First-principles data

We ran DFT-r2SCAN on In3Rh4Y [P4/mmm, #123] and found that its modulus of rigidity (G) is 60.0 GPa, its elastic modulus is 159 GPa, its Poisson coefficient is 0.33, its calculated density is 10.2 g/cm³, its inverse volume compressibility is 154 GPa and its universal elastic anisotropy (AU) is 0.67.

When LaInAs2O8 [I-4, #82] is calculated with DFT-r2SCAN (remark: signs depend on the cell's orientation), the Pockels tensor component r63 is 1.59 pm/V, the Pockels tensor component r13 is 0.70 pm/V, the Pockels tensor component r41 is 0.49 pm/V and the Pockels tensor component r51 is 0.18 pm/V.

When an arsenic-on-selenium substitution in GaAgP2Se6 [P-31c, #163] (optimal growth conditions for forming the defect) is calculated with r2SCAN+rVV10 with HSE06 band edges, the energy of formation for net charge +1 with the electron chemical potential at the VBM is 1.23 eV, the energy of formation for net charge 0 with the electron chemical potential at the VBM is 1.04 eV and the energy of formation for net charge -1 with the electron chemical potential at the VBM is 1.88 eV.

We ran r2SCAN with HSE06 band edges on Cr3Si on Si(110), with segregated Al (remark: this method failed its lab check) and found that its n-type barrier height is 0.49 eV and its p-type barrier height is 0.63 eV.

We ran DFT-r2SCAN on Ti8C4O3N [R-3m, #166] and found that its volume-specific absorption cross-section σ_abs/V of a small sphere in H₂O (400–700 nm) is 27 μm²/μm³ and its volume-specific absorption cross-section σ_abs/V of a small sphere in H₂O (700–1350 nm) is 6.3 μm²/μm³.

We ran DFT-r2SCAN on Ag2MgSr2 [P4/mbm, #127] and found that its 4d-projected local density of states at the Fermi level per eV per strontium atom is 0.80 and its 4d-projected local density of states at the Fermi level per eV per silver atom is 0.029.

We ran r2SCAN+rVV10 on HgGaSbTe [R3m] and found that its calculated density is 6.88 g/cm³ and its crystal binding energy relative to isolated atoms is 2.45 eV atom⁻¹.

We ran HSE06 with spin–orbit coupling on negative charge carriers (e⁻) in Sn3BaTe4 [Cmmm, #65] and found that its Seebeck coefficient S at T = 900 K and doping concentration 1e+18 cm⁻³ is -205 uV/K, its Seebeck coefficient S at T = 900 K and doping concentration 1e+19 cm⁻³ is -300 uV/K and its Seebeck coefficient S at T = 900 K and doping concentration 1e+20 cm⁻³ is -183 uV/K.

When Zn3CuPt2 [P-3m1, #164] is calculated with DFT-r2SCAN, the unscreened plasma frequency is 6.47 eV, the RMS Fermi velocity is 8.27 ×10⁵ m/s, the product of electrical resistivity ρ and carrier mean free path λ is 10.7 ×10⁻¹⁶ Ω m², the min. plasma freq. is 5.85 eV, the plasma frequency along the direction where it is highest is 6.76 eV and the figure of merit ρλ along the optimal transport axis is 9.86 ×10⁻¹⁶ Ω m².

When Al4Mg8Ba [I4/mmm, #139] is calculated with DFT-r2SCAN (remark: metallic, and in good metals electrons carry most of the heat), the ratio of bulk to shear moduli (K/G) is 1.40, the longitudinal sound velocity is 5.98 km s⁻¹, the shear wave velocity is 3.61 km s⁻¹, the average acoustic velocity is 4.00 km s⁻¹, the Debye temperature θD is 422 K and the minimum lattice thermal conductivity κ_min is 0.92 W/mK.

We ran DFT-r2SCAN on Pd5Bi4 [C2/m] and found that its bulk modulus is 107 GPa.

When Y2BaS4 [Cmcm, #63] is calculated with r2SCAN+rVV10, the energy above the convex hull is 29 meV/atom, the crystal binding energy relative to isolated atoms is 5.80 eV atom⁻¹ and the calculated density is 4.10 g/cm³. In the lab, Y2BaS4 (CaFe2O4 type, Pnma) shows a density of 4.03 g/cm³ (X-ray density).

When LiTlZrF6 [P312] (on the lattice of LiTlTiF6) is calculated with DFT-PBEsol, the lowest zone-centre optic mode frequency (negative when imaginary) is 56.50 1/cm.

When a neutral vacancy on the oxygen sublattice in spinel cobalt ferrite (in the oxygen-rich limit) is calculated with r2SCAN+U, the change in net magnetisation is -2 μB.

When Ca2MoO5 [I4mm] is calculated with DFT-r2SCAN (remark: doubtful), the direction-averaged hole mass mh (harmonic mean) is 2.443 m_0.

When Sr3Al4O9 [P-1] is calculated with DFT-r2SCAN, the average net Bader charge per Sr atom is 1.64 e, the average net Bader charge per Al atom is 2.55 e and the average net Bader charge per O atom is -1.68 e.